Computed values

compound & symmetry & system & theory & remark & result \\
\hline
tetragonal CuInS2(101) with a tetragonal NbPd3(001) overlayer & - & - & r2SCAN+rVV10 & this method failed a lab check: work of separation & work of separation 2.40 J/m² \\
RhMoO4 & Cmmm & - & Meep, on r2SCAN+U & - & wire-grid extinction ratio at 365 nm 16.8 dB; wire-grid transmittance at 365 nm 70 % \\
trigonal IrBr3 & P-31m & - & r2SCAN+rVV10 & - & distance to the next valence band 0.11 eV \\
Ti2RhAuAl2 & P-6m2 & - & r²SCAN & - & calculated band gap 0.00 eV \\
CaCuGaGe2 & I-4m2 & - & r²SCAN & - & resistivity times mean free path along worst axis 33.2 ×10⁻¹⁶ Ω m² \\
EuWO4 & I41/a & - & DFT-LDA & - & spin moment of Eu 6.47 μB; spin moment of W 0.00 μB \\
orthorhombic PbCa2O4 & Pbam & 600 K & r²SCAN & - & lattice thermal conductivity within one 100 nm grain (a) 2.3 W/(m K); lattice thermal conductivity within one 100 nm grain (b) 2.4 W/(m K); lattice thermal conductivity within one 100 nm grain (c) 4.3 W/(m K) \\
hexagonal BaLiP & P63/mmc & valence-band holes & r2SCAN+SOC & - & highest power factor over relaxation time (300 K) 7.1 ×10¹⁰ W/(m K² s); highest power factor over relaxation time (600 K) 27 ×10¹⁰ W/(m K² s); highest power factor over relaxation time (900 K) 50 ×10¹⁰ W/(m K² s) \\
monoclinic ZrScTe3 & C2/m & - & r2SCAN+rVV10 & - & states at the Fermi level per eV per atom of its element (Sc 3d) 0.62; states at the Fermi level per eV per atom of its element (Zr 4d) 1.39; states at the Fermi level per eV per atom of its element (Te 5s) 0.002; states at the Fermi level per eV per atom of its element (Te 5p) 0.11 \\
rhombohedral ordered Hg0.5Zn0.5Se0.5S0.5 & R3m & - & HSE & - & lattice thermal conductivity along a at 300 K by the Boltzmann equation in HSE06 3.79 W/(m K); lattice thermal conductivity along b at 300 K by the Boltzmann equation in HSE06 3.79 W/(m K); lattice thermal conductivity along c at 300 K by the Boltzmann equation in HSE06 2.95 W/(m K); free path beyond which half of the heat is carried at 300 K by the Boltzmann equation in HSE06 47.4 nm; mean lattice thermal conductivity with one isotope of each element at 300 K by the Boltzmann equation in HSE06 3.56 W/(m K); share of the heat-carrying phonons' scattering that is by four-phonon collisions at 300 K by the Boltzmann equation in HSE06 26.0 % \\
AuSn2 & R-3m & +0.75% shear strain between [11-20] and [0001] & rSCAN & - & density of states within about 0.2 eV of the Fermi level 0.480 states/eV per atom; mean Fermi velocity 9.854 10⁵ m/s \\
rhombohedral HfScSb2 & R-3m & - & r²SCAN & - & resistivity times mean free path along worst axis 19.4 ×10⁻¹⁶ Ω m² \\
Li2TlRhF6 & C2/c & - & r²SCAN & - & energy of formation -2.38 eV per atom \\
Nb4GaGe & P4/mcc & - & r²SCAN & - & resistivity times mean free path along worst axis 22.4 ×10⁻¹⁶ Ω m² \\
SnGe4Si & P1 & neutral Ge-on-Si antisite (next to 2 Ge and 2 Sn), 24-atom cell & r²SCAN & - & density of states within about 0.4 eV of the Fermi level 0.035 states/eV per atom \\
tetragonal AlAgY4 & P4/mmm & - & r²SCAN & - & electrons outside the atoms per formula unit 0.40 \\
orthorhombic GaLa4C & Cmc21 & - & r²SCAN & - & resistivity times mean free path along worst axis 42.7 ×10⁻¹⁶ Ω m²; spin polarisation of current 8 % \\
rhombohedral Ir3Sc4 & R-3m & uniaxial ε_[11-20] = +1%, ε⊥ = 0 & PET-OMat-S (machine-learned potential) & - & energy relative to the unstrained cell 1.100 meV/atom; uniaxial stress, positive in tension 1.847 GPa \\
monoclinic Au2ZnF12 & C2/c & - & r²SCAN & - & energy above hull 0.0 meV/atom; cohesive energy 2.60 eV/atom; density 5.82 g/cm³; formation energy with spin-orbit coupling -1.377 eV/atom \\
Cu3PS4 & Pmn21 & - & r2SCAN shifted to the HSE06 gap & - & refractive index at 589 nm (along a) 3.05; refractive index at 589 nm (along b) 3.06; refractive index at 589 nm (along c) 3.08 \\
monoclinic Hf2ON2 & C2/m & - & r²SCAN & - & calculated least direct gap 2.46 eV; calculated band gap with spin-orbit coupling 2.13 eV \\
orthorhombic ZnRb3Br5 & Pnma & - & r2SCAN+rVV10 & - & mean phonon frequency (Rb) 67 cm-1; mean phonon frequency (Zn) 157 cm-1; mean phonon frequency (Br) 87 cm-1 \\
YbHg2 & P6/mmm & - & r²SCAN & - & states at the Fermi level 0.73 per eV per atom \\
rutile GeO2 & P42/mnm & interstitial Mn (Mn(i)) diffusion, q = +3, unpaired electrons: 4 & HSE & - & migration barrier (along [0 0 1]) 0.63 eV \\
orthorhombic V12Ge3Sb & Pmmm & - & r²SCAN & - & magnetisation 0.047 T; spin polarisation at Fermi level -13 % \\
SrY2S4 & Cmcm & Zr on Y's site & r2SCAN+rVV10 with HSE06 band edges & further charges may be stable & zero phonon line (hole capture at charge 0) 1.86 eV; relaxation energy (hole capture at charge 0) 0.41 eV; mean phonon energy (hole capture at charge 0) 33 meV; lower bound on the Huang Rhys factor (hole capture at charge 0) 12.5; classical barrier to nonradiative capture (hole capture at charge 0) 1.27 eV; emission peak if radiative (hole capture at charge 0) 1.45 eV \\
La3VO6 & Cmc21 & - & r2SCAN+U and HSE06 & - & largest shear thickness coupling k2 0.4 %; largest clamped film e31f 0.40 C/m²; largest harvesting figure 0.93 GPa \\
interface of Ga0.0625In0.9375As with InP0.5As0.5 (substrate: GaSb(110)) & - & - & HSE06+SOC & - & electron barrier from the first layer into the second 0.159 eV; hole barrier from the first layer into the second 0.153 eV; calculated first layer's gap 0.214 eV; calculated second layer's gap 0.526 eV \\
RbMgZnBO3Br2 & R3 & - & GGA-PBEsol & - & volume 23.5 Å³ per atom \\
Zr4InC3 & P63/mmc & - & the RPA on the bulk modulus (on r2SCAN's orbitals) & - & bulk modulus by the RPA 166 GPa \\
melilite CoSr2Si2O7 & - & - & r2SCAN+U and HSE06 & - & highest polar longitudinal frequency 1070 cm-1 \\
NbRu3 & I4/mmm & -3.6% uniaxial strain along [001] & r²SCAN & - & mean transverse strain 1.393 % \\